## C12H7F4I2NO (P-1)
r²SCAN with spin–orbit coupling results
spin splitting of the valence band: 0.00 meV
valence-band spin-splitting coefficient α: 0.00 eV Å
energy separation of the spin-split conduction bands: 0.00 meV
spin-splitting parameter α of the conduction band: 0.00 eV Å

## InSiO3 (P-31m)
r²SCAN with spin–orbit coupling results
spin splitting of the valence band: 0.00 meV
valence-band spin-splitting coefficient α: 0.00 eV Å
energy separation of the spin-split conduction bands: 0.00 meV
spin-splitting parameter α of the conduction band: 0.00 eV Å

## Rb2BaHg2Se4 (C2/m)
r²SCAN with spin–orbit coupling results
spin splitting of the valence band: 0.00 meV
valence-band spin-splitting coefficient α: 0.00 eV Å
energy separation of the spin-split conduction bands: 0.00 meV
spin-splitting parameter α of the conduction band: 0.00 eV Å

## MgBeGeO4 (I-4)
r²SCAN with spin–orbit coupling results
spin splitting of the valence band: 0.00 meV
energy separation of the spin-split conduction bands: 0.00 meV

## NaAc(CN2)2 (I422)
r²SCAN with spin–orbit coupling results
spin splitting of the valence band: 86 meV
energy separation of the spin-split conduction bands: 2 meV
spin-splitting parameter α of the conduction band: 0.11 eV Å

## C6H12N4O6 (P21/c)
r²SCAN with spin–orbit coupling results
spin splitting of the valence band: 0.00 meV
valence-band spin-splitting coefficient α: 0.00 eV Å
energy separation of the spin-split conduction bands: 0.00 meV
spin-splitting parameter α of the conduction band: 0.00 eV Å

## Cs2Na2CeSe4 (C2/m)
r²SCAN with spin–orbit coupling results
spin splitting of the valence band: 0.00 meV
valence-band spin-splitting coefficient α: 0.00 eV Å
energy separation of the spin-split conduction bands: 0.00 meV
spin-splitting parameter α of the conduction band: 0.00 eV Å

## LiTlZnBr4 (P21/m)
r²SCAN with spin–orbit coupling results
spin splitting of the valence band: 0.00 meV
valence-band spin-splitting coefficient α: 0.00 eV Å
energy separation of the spin-split conduction bands: 0.00 meV
spin-splitting parameter α of the conduction band: 0.00 eV Å